DFT results

| Formula | Space group | Functional | Result |
|---|---|---|---|
| In2TlZr3 | P4/mmm | r²SCAN | mean Zr Bader volume 18.3 Å^3; mean Tl Bader volume 26.8 Å^3; mean In Bader volume 25.5 Å^3 |
| CuK2F5 | P4/mmm | r²SCAN | mean K Bader volume 19.1 Å^3; mean Cu Bader volume 6.8 Å^3; mean F Bader volume 14.9 Å^3 |
| CuRh3 | C2/m | r²SCAN | mean Rh Bader volume 14.2 Å^3; mean Cu Bader volume 10.6 Å^3 |
| Cs2RbMnH6 | I4/mmm | r²SCAN | mean Cs Bader volume 37.7 Å^3; mean Rb Bader volume 27.6 Å^3; mean Mn Bader volume 11.9 Å^3; mean H Bader volume 12.8 Å^3 |
| AgBaSeF | P4/nmm | r²SCAN | mean Ag Bader volume 20.2 Å^3; mean Ba Bader volume 24.7 Å^3; mean Se Bader volume 30.1 Å^3; mean F Bader volume 14.9 Å^3 |
| Al5Ag4Ca2 | Immm | r²SCAN | mean Ca Bader volume 14.3 Å^3; mean Ag Bader volume 25.9 Å^3; mean Al Bader volume 18.1 Å^3 |
| (H3O)C2O2Cl2F·5H2O | P-1 | r2SCAN+rVV10 | mean C Bader volume 4.6 Å^3; mean H Bader volume 1.6 Å^3; mean O Bader volume 18.1 Å^3; mean Cl Bader volume 29.4 Å^3; mean F Bader volume 13.1 Å^3 |
| Mn4WV5 | P4/mmm | r²SCAN | mean V Bader volume 11.3 Å^3; mean W Bader volume 18.8 Å^3; mean Mn Bader volume 14.9 Å^3 |
| AgBF5 | P4/n | r²SCAN | mean Ag Bader volume 15.1 Å^3; mean B Bader volume 1.0 Å^3; mean F Bader volume 14.5 Å^3 |
| Zn2Au3Ca3 | Cmcm | r²SCAN | mean Ca Bader volume 14.7 Å^3; mean Au Bader volume 32.6 Å^3; mean Zn Bader volume 18.8 Å^3 |
| Ga6PtCa2 | P-3m1 | r²SCAN | mean Ca Bader volume 13.8 Å^3; mean Pt Bader volume 26.2 Å^3; mean Ga Bader volume 19.3 Å^3 |
| AuCuSr6 | P-31c | r²SCAN | mean Sr Bader volume 37.8 Å^3; mean Cu Bader volume 65.7 Å^3; mean Au Bader volume 68.4 Å^3 |
| Zr2InS4 | P2/m | r2SCAN+rVV10 | mean In Bader volume 30.0 Å^3; mean Zr Bader volume 12.6 Å^3; mean S Bader volume 28.4 Å^3 |
| Ag3PO4 | P-43n | r²SCAN | mean Ag Bader volume 18.3 Å^3; mean P Bader volume 2.9 Å^3; mean O Bader volume 12.8 Å^3 |
| HfP2S8 | P-4n2 | r2SCAN+rVV10 | mean Hf Bader volume 11.9 Å^3; mean P Bader volume 9.9 Å^3; mean S Bader volume 30.0 Å^3 |
| Mg4SiS6 | Cc | r²SCAN | mean Mg Bader volume 6.4 Å^3; mean Si Bader volume 5.2 Å^3; mean S Bader volume 34.4 Å^3 |
| C3H10CdCl2O2S | Pna21 | r2SCAN+rVV10 | mean Cd Bader volume 15.3 Å^3; mean H Bader volume 6.0 Å^3; mean C Bader volume 10.4 Å^3; mean O Bader volume 15.4 Å^3; mean S Bader volume 17.1 Å^3; mean Cl Bader volume 30.6 Å^3 |
| NiY2B10 | Pbam | r²SCAN | mean Y Bader volume 13.9 Å^3; mean Ni Bader volume 11.2 Å^3; mean B Bader volume 8.8 Å^3 |
| Cu2GeSiTe4 | Fmm2 | r2SCAN+rVV10 | mean Cu Bader volume 17.2 Å^3; mean Ge Bader volume 23.5 Å^3; mean Si Bader volume 17.0 Å^3; mean Te Bader volume 35.4 Å^3 |
| Na3In3RhO8 | R-3m | r²SCAN | mean Na Bader volume 8.1 Å^3; mean In Bader volume 12.2 Å^3; mean Rh Bader volume 11.1 Å^3; mean O Bader volume 14.9 Å^3 |
| Pt8Ti | I4/mmm | r²SCAN | mean Ti Bader volume 8.5 Å^3; mean Pt Bader volume 16.0 Å^3 |
| AlCuPd2 | P4/mmm | r²SCAN | mean Pd Bader volume 18.1 Å^3; mean Cu Bader volume 11.5 Å^3; mean Al Bader volume 6.6 Å^3 |
| Mg3IrZn8 | R3m | r²SCAN | mean Mg Bader volume 6.1 Å^3; mean Ir Bader volume 25.5 Å^3; mean Zn Bader volume 16.9 Å^3 |
| C14H11NO2 | P-1 | r2SCAN+rVV10 | mean C Bader volume 9.8 Å^3; mean H Bader volume 6.2 Å^3; mean O Bader volume 18.1 Å^3; mean N Bader volume 15.2 Å^3 |
| AlPt2CaSi | I-4m2 | r²SCAN | mean Ca Bader volume 13.3 Å^3; mean Pt Bader volume 29.5 Å^3; mean Al Bader volume 6.1 Å^3; mean Si Bader volume 12.9 Å^3 |
| BaTeO4 | P21/c | r²SCAN | mean Ba Bader volume 26.1 Å^3; mean Te Bader volume 9.0 Å^3; mean O Bader volume 16.6 Å^3 |
| PtNiSb | P21/m | r²SCAN | mean Ni Bader volume 11.4 Å^3; mean Pt Bader volume 19.4 Å^3; mean Sb Bader volume 16.9 Å^3 |
| PuAs | Fm-3m | r2SCAN+rVV10 | mean Pu Bader volume 21.9 Å^3; mean As Bader volume 30.1 Å^3 |
| Ni15VGe4 | P4/mmm | r²SCAN | mean V Bader volume 9.0 Å^3; mean Ni Bader volume 10.8 Å^3; mean Ge Bader volume 12.4 Å^3 |
| TaLiO2F2 | P21/c | r²SCAN | mean Li Bader volume 3.2 Å^3; mean Ta Bader volume 8.9 Å^3; mean O Bader volume 13.9 Å^3; mean F Bader volume 14.0 Å^3 |
| K3Tl3ZnF8 | R-3m | r²SCAN | mean K Bader volume 19.2 Å^3; mean Tl Bader volume 29.2 Å^3; mean Zn Bader volume 8.9 Å^3; mean F Bader volume 15.7 Å^3 |
| Ru7Np4Ge6 | Im-3m | r²SCAN | mean Np Bader volume 18.3 Å^3; mean Ru Bader volume 17.0 Å^3; mean Ge Bader volume 16.0 Å^3 |